First-principles data

Within r²SCAN+U, orthorhombic ScWO4 (Cmmm) (for T = 600 K) is found to have a median mean free path of heat carriers of 14 nm, a median vg (heat carriers) of 3.5 km/s and a median lifetime of heat-carrying phonons of 3.8 ps.

triclinic Cu4NiSi2S7 (P1) (for T = 600 K) was studied in DFT-r2SCAN, where its median mean free path of heat carriers equals 73 nm, its median vg (heat carriers) equals 3.3 km/s and its median lifetime of heat-carrying phonons equals 19 ps.

Ho2MgSe4 spinel (for T = 300 K) was studied in r²SCAN+rVV10, where its median mean free path of heat carriers equals 100 nm, its median vg (heat carriers) equals 1.8 km/s and its median lifetime of heat-carrying phonons equals 43 ps.

La2CoCrO6 (R-3) (at 300 K) was studied in r²SCAN+U, where its median mean free path of heat carriers equals 8.4 nm, its median vg (heat carriers) equals 3.0 km/s and its median lifetime of heat-carrying phonons equals 3.5 ps.

cubic AgCuCr4Se8 (F-43m) (for T = 300 K) was studied in DFT-r2SCAN, where its median mean free path of heat carriers equals 85 nm, its median vg (heat carriers) equals 1.9 km/s and its median lifetime of heat-carrying phonons equals 33 ps.

Within DFT-r2SCAN, La2W2O9 (P-1) (at 600 K) is found to have a median mean free path of heat carriers of 3.1 nm, a median vg (heat carriers) of 2.1 km/s and a median lifetime of heat-carrying phonons of 1.5 ps.

Within DFT-r2SCAN, cubic Na3AsS3 (P2_13) (for T = 300 K) is found to have a median mean free path of heat carriers of 7.4 nm, a median vg (heat carriers) of 2.2 km/s and a median lifetime of heat-carrying phonons of 2.9 ps.

Within DFT-r2SCAN, orthorhombic BaGd2ZnO5 (Pnma) (for T = 600 K) is found to have a median mean free path of heat carriers of 15 nm, a median vg (heat carriers) of 2.5 km/s and a median lifetime of heat-carrying phonons of 5.0 ps.